DFT results

r2SCAN+rVV10 gives InPrRa₂Te₅ (space group Cmc2₁) a hole effective mass in the lightest direction of 0.30 m_0, a largest principal effective mass of holes of 1.81 m_0, a valence-band DOS effective mass of 0.87 m_0, a vertical energy spacing from the valence band edge to the next band below of 0.13 eV, a minimum VB1–VB2 splitting over states near the VBM of 0.02 eV and an absolute VBM offset between spin channels of 0.00 eV.